Calculated properties

r²SCAN run on AuAlS2 (P3m1) finished: mean atomic volume = 18.2 Å^3/atom
r²SCAN run on BaMgH4 (Cmcm) finished: Mg quadrupolar coupling constant CQ (absolute value) = 9.10 MHz, highest-frequency Mg NQR line = 2.67 MHz
HSE06 run on InGeS (P4/nmm) finished: calculated energy gap = 0.00 eV
r²SCAN run on VRuIr6 (P4/mmm) finished: V 3d electron count per atom (filled states) = 3.8, barycentre of the filled part of the V 3d band referenced to the Fermi energy = -2.55 eV, Ru 4d electron count per atom (filled states) = 7.2, barycentre of the filled part of the Ru 4d band referenced to the Fermi energy = -3.34 eV, Ir 5d electron count per atom (filled states) = 7.8, barycentre of the filled part of the Ir 5d band referenced to the Fermi energy = -3.90 eV
PBEsol+DMFT at 600 K with a fixed double counting, paramagnetic run on YZrFe3Al (P63mc), double counting: fixed, bands: pbesol, kelvin: 600 finished: gap in the paramagnetic DMFT spectral function = 0.0 eV, effective mass enhancement from dynamical mean-field theory = 2.96, Sommerfeld coefficient γ per formula unit from DMFT = 140.1 mJ/(mol K²), largest screened local moment along one axis from paramagnetic DMFT = 1.25 μB, largest DMFT instantaneous on-site magnetic moment (z component) = 2.14 μB
r²SCAN run on Sc4ZrIn3 (I4/mmm) finished: calculated energy gap = 0.00 eV
r²SCAN run on NiPt3 (R-3m) finished: zz component of the Ni electric-field-gradient tensor in its principal axis system = -1.37 ×10²¹ V/m², EFG asymmetry parameter η at the Ni site = 0.00, Ni quadrupolar coupling constant CQ (absolute value) = 5.38 MHz, highest-frequency Ni NQR line = 2.69 MHz
r2SCAN+rVV10 shifted to the HSE06 gap run on HgZnSe2 (Pmn21) finished: real part of the refractive index for E ∥ a at 589 nm = 2.96, refractive index nb at 589 nm = 3.05, n (E ∥ c, λ = 589 nm) = 2.99
r2SCAN+rVV10 run on CrSb2S4Br (C2/m) finished: electron band mass = 1.40 m_e
r²SCAN run on Sc4Rh2PdZn (R-3m) finished: ε2 at 0.5 eV excluding the intraband (Drude) term = 101, ε2 at 0.75 eV excluding the intraband (Drude) term = 43, ε2 at 1 eV excluding the intraband (Drude) term = 21, ε2 at 1.25 eV excluding the intraband (Drude) term = 11, ε2 at 1.5 eV excluding the intraband (Drude) term = 9.0, ε2 at 2 eV excluding the intraband (Drude) term = 9.2
HSE06 run on In5Te3 (Cmcm) finished: calculated electronic band gap Eg with SOC included = 0.00 eV
r2SCAN shifted to the HSE06 gap run on Rb3GaO3 (C2/m) finished: zero-frequency electronic refractive index = 1.70, high-frequency relative permittivity = 2.88, 589 nm refractive index = 1.73, zero-frequency electronic birefringence Δn(0) = 0.040, birefringence at 589 nm = 0.044, constringence = 34
r²SCAN run on RhCuGe2 (Pmc21) finished: Ge 4p electron count per atom (filled states) = 2.7, barycentre of the filled part of the Ge 4p band referenced to the Fermi energy = -4.02 eV
r²SCAN run on BiMn7O12(11-1) (Cm), terminated by 2 O over O and 3 Mn and, on the other side, terminated by 2 O over Mn4O2 finished: surface energy γ̄ (mean of top and bottom surfaces) = 0.99 J/m2, average of the principal surface stresses (mean of both faces, tension positive) = 2.9 N/m
r²SCAN run on silver tantalate (P4/mbm) finished: hole effective mass in the ab plane = 1.5 m_e, hole eff. mass (c direction) = 0.96 m_e
r2SCAN+rVV10 run on niobium trisulfide (Cmcm) (remark: elastically unstable) finished: 11 component of the elastic stiffness tensor in Voigt notation = 199 GPa, 12 component of the elastic stiffness tensor in Voigt notation = 17.7 GPa, 13 component of the elastic stiffness tensor in Voigt notation = 28.7 GPa, 22 component of the elastic stiffness tensor in Voigt notation = 59.5 GPa, 23 component of the elastic stiffness tensor in Voigt notation = 19.0 GPa, 33 component of the elastic stiffness tensor in Voigt notation = 202 GPa